Computed values

With HSE06, as a correction to r²SCAN+rVV10, we obtain for the (110) surface of CoNbO4 (C2/m) a surface ionisation energy calculated with HSE06 of 7.84 eV and a surface electron affinity χ calculated with HSE06 of 4.48 eV.
Calculations on the (001) surface of SrIn2O4 (Pnma) with HSE06, as a correction to r²SCAN yield a surface ionisation energy calculated with HSE06 of 6.66 eV and a surface electron affinity χ calculated with HSE06 of 3.20 eV.
Calculations on the (100) surface plane of KInTe₂ (#140) (atoms: as cut) with HSE06, as a correction to r²SCAN+rVV10 yield a surface ionisation energy calculated with HSE06 of 5.68 eV and a surface electron affinity χ calculated with HSE06 of 3.96 eV.
Calculations on the (101) surface plane of Li₃PS₄ (#121) with HSE06, as a correction to r²SCAN+rVV10 (remark: about 1.1 eV more on a face of like energy) yield a surface ionisation energy calculated with HSE06 of 6.61 eV and a HSE06 electron affinity of the most stable surface of 2.56 eV.
With HSE06, as a correction to r²SCAN, we obtain for the (0001) surface plane of BiInSe₃ (#160) (remark: from the mean of two unlike faces) a surface ionisation energy calculated with HSE06 of 6.17 eV and a surface electron affinity χ calculated with HSE06 of 4.82 eV.
With HSE06, as a correction to r²SCAN+rVV10, we obtain for the (100) surface plane of Ag₂GeSeS₂ (#36) a surface ionisation energy calculated with HSE06 of 6.00 eV and a HSE06 electron affinity of the most stable surface of 4.41 eV.